- ThCr2Si2C (space group P4/mmm), double counting: fixed, bands: r2scan, kelvin: 600: r²SCAN+DMFT at 600 K with a fixed double counting magnetic ions' share of the states at the poorer edge of the gap by DMFT, taken as 0 if there is no gap or a wide band sets it 0.00 %
- Ag1.875Cu1.125PS4 (space group Pmn2_1), random alloy: DFT-HSE06 calculated band gap with spin-orbit coupling 2.30 eV, calculated gap bowing -0.11 eV